Computed values

Task: estimate the PBEsol result for ditungsten carbide (I4/mcm).
Answer: computed band gap 0.00 eV
Experiment gives W2C (hexagonal) a band gap of 0 eV (a metal, no gap).

Q: What does r2SCAN + spin-orbit coupling give for NdZnSbO (P4/nmm) (remark: The undoped crystal's own electrons and holes change the coefficient by 10 μV/K or more up to 10¹⁸ per cm³ at 300 K, up to 10¹⁹ at 600 K and up to 10²⁰ at 900 K, and the second set's often at heavier doping and lower temperature too. Those values, of which some even have their sign reversed, hang on the gap, and on giving electrons and holes the same relaxation time. r2SCAN usually makes a gap too narrow. In the DFT code and without spin-orbit coupling, HSE06 gives these bands a gap of 0.83 eV)?
A: The undoped conductivity over relaxation time (300 K) is 0.016 ×10¹⁸ per Ω m s, the undoped conductivity over relaxation time (600 K) is 0.45 ×10¹⁸ per Ω m s and the undoped conductivity over relaxation time (900 K) is 1.8 ×10¹⁸ per Ω m s.

Task: estimate the r2SCAN, corrected for spin-orbit coupling result for LaIr2 (Fd-3m).
Answer: formation energy -0.78 eV/atom

Q: What does LDA give for Ag1 Ba1 Mg1 (P-6m2)?
A: The volume is 29.8 Å³/atom.

Q: What does r2SCAN + spin-orbit coupling give for ordered Ca2Ge0.5Si0.5 (R-3m) (remark: The undoped crystal's own electrons and holes change the coefficient by 10 μV/K or more up to 10¹⁹ per cm³ at 600 K and up to 10²⁰ at 900 K, and the second set's often at heavier doping and lower temperature too. Those values, of which some even have their sign reversed, hang on the gap, and on giving electrons and holes the same relaxation time. r2SCAN usually makes a gap too narrow)?
A: The undoped Seebeck coefficient (600 K) is -500 μV/K and the undoped Seebeck coefficient (900 K) is -351 μV/K.

Q: What does r2SCAN give for In1 O1 Ti3 (Imma)?
A: The states at the Fermi level is 0.39 per eV per atom.

Task: estimate the r2SCAN result for Ag2 Y8 Zn1 (C2/m).
Answer: elastic constant (C46) 0.0 GPa

Task: estimate the r2SCAN result for In2 La6 Rh1 Ru1 (R-3).
Answer: nearest neighbours (La–Ru) 2.76 Å, nearest neighbours (La–Rh) 2.81 Å and nearest neighbours (La–In) 3.37 Å

Task: estimate the r2SCAN result for a (10-1)-oriented double perovskite Ca2AlTaO6 surface (top layer a half-occupied layer of O, then a half-occupied layer of O, O, Ca2AlTa, O and 2 O, from the bulk band edges).
Answer: surface electron affinity 2.37 eV

Task: estimate the HSE06 result for Cu1 F6 In1 Li1 (P42nm).
Answer: computed least direct gap 4.47 eV

Q: What does r2SCAN give for Au2 Fe3 (I4/mmm)?
A: The site moments (Au) is 0.07 μB.

Task: estimate the r2SCAN result for Ga3 Mg3 Rh1 (C2/m).
Answer: volume 18.2 Å³/atom

Task: estimate the r2SCAN result for As2 N2 Th3 (C2/m).
Answer: volume 22.6 Å³/atom

Task: estimate the r2SCAN result for BaLaMg2Sn2 (P-3m1).
Answer: states at Fermi level with spin-orbit coupling 0.51 per eV per atom

Task: estimate the HSE06+D3(BJ) result for H2 S3 Se1 Y2 (Pm).
Answer: lowest optical phonon at the zone centre (negative if imaginary) 56.09 cm⁻¹

Task: estimate the r2SCAN+rVV10 result for a film of HoAs(100) [Fm-3m] on Fe4N(100) [Pm-3m].
Answer: work of separation 2.48 J/m², shortest distance across 2.37 Å and contact potential -0.14 eV